First-principles data

* rhombohedral SrSnS₂ (space group R-3m, rhombohedral): PBEsol (remark: without LO-TO splitting) highest zone-center phonon frequency 240 cm⁻¹
* tetragonal CuGa₄AlTe₈ (space group P-42m, tetragonal), -3% uniaxial strain along [001]: PBEsol calculated smallest direct gap 0.195 eV
* rhombohedral Cu₂Cr₃HfSe₈ (space group R-3m, rhombohedral): r2SCAN net magnetic moment 0.60 μB per atom
* Mo5Sb4 (space group I4/m): r2SCAN electrons per atom (filled shells, Mo 4d) 5.5, band centre from the Fermi level (filled shells, Mo 4d) -2.69 eV, electrons per atom (filled shells, Sb 5s) 1.5, band centre from the Fermi level (filled shells, Sb 5s) -10.27 eV, electrons per atom (filled shells, Sb 5p) 3.2, band centre from the Fermi level (filled shells, Sb 5p) -4.02 eV
* monoclinic IrSiSe (space group P2₁/c, monoclinic): r2SCAN highest phonon frequency 510 cm-1, mean phonon frequency 238 cm-1, Debye temperature of the mean phonon frequency 457 K, widest phonon gap 78 cm-1, zero point energy 44.3 meV/atom, isochoric specific heat at 298 K 0.220 J/(g K)
* rhombohedral La₂Ga₂Te (space group R-3m, rhombohedral): r2SCAN+rVV10 resistivity times mean free path along worst axis 54.3 ×10⁻¹⁶ Ω m²
* monoclinic In₂HfCl₂Br₄ (space group C2/m, monoclinic): r2SCAN formation energy -1.48 eV per atom
* rhombohedral Ba₂TlNbO₆ (space group R-3, rhombohedral), -0.8% uniaxial strain along [0001]: HSE06 calculated band gap 3.71 eV
* trigonal Np₂H₂IBr₃ (space group P3m1, trigonal): r2SCAN+rVV10 electron density of states mass 16 m_e, effective density of conduction states at 300 K 1.6e+21 per cm³, distance to the next conduction band of its spin 0.00 eV, distance to the conduction bottom of the other spin 0.00 eV, hole density of states mass 20 m_e, effective density of valence states at 300 K 2.2e+21 per cm³
* antifluorite K₂IrBr₆: HSE12s density of states within about 0.4 eV of the Fermi level 0.840 states/eV per atom
* BaAgAu4 (space group F-43m): r2SCAN plasma frequency 4.20 eV, rms Fermi velocity 5.74 ×10⁵ m/s, resistivity times mean free path 18.8 ×10⁻¹⁶ Ω m²
* monoclinic FeCo₄Ni₈ (space group C2/m, monoclinic): r2SCAN states at the Fermi level 0.82 per eV per atom